Simulation summary

Ca$_2$Ge$_4$MnPd$_3$ (space group P-4m2) | r2SCAN | modulus of elasticity in shear 28.5 GPa | elastic modulus (E) 77.4 GPa | ν 0.36 | crystallographic density D$_x$ 6.56 g cm⁻³ | bulk modulus 89.6 GPa | A^U 0.43